Calculated properties

CoFe in No. 166 by PET-OMat-S (machine-learned potential) → unit-cell volume (hexagonal axes) 67.90 Å³, number of atoms in the cell 6, volume per atom 11.32 Å³
AsAuBa2 in No. 225 by WC → cell volume V 478.9 Å³, number of atoms in the cell 16
AgCuTi2 in No. 99 by DFT-PBE → unit cell volume (Z = 1) 63.52 Å³
MgTe8Zn7 in No. 121 by DFT-PBEsol → unit cell volume 914.9 Å³, number of formula units Z 2
CuLi5O4 in No. 12 by DFT (r2SCAN) → unit-cell volume (20 atoms) 187.0 Å³
Bi2KNbSe6 in No. 12 by SevenNet-0 (machine-learned potential) → cell volume V 1253 Å³, number of formula units Z 4
CoSn in P6/mmm by DFT (r2SCAN) → volume of the unit cell (6 atoms) 102.7 Å³
CuGa16Pb7Se16Te16 in No. 5 by DFT-PBEsol → unit cell volume (Z = 2) 3161 Å³
Ca2CdPd2 in No. 71 by DFT (r2SCAN) → unit cell volume (Z = 2) 225.9 Å³
CoMg in No. 123 by DFT (r2SCAN) → volume of the unit cell 28.83 Å³, number of atoms in the cell 2
Ba3O2S in No. 164 by DFT (r2SCAN) → unit cell volume (Z = 1) 148.1 Å³
Ag2I6Te in No. 162 by HSE06+D3 → volume of the unit cell (9 atoms) 337.9 Å³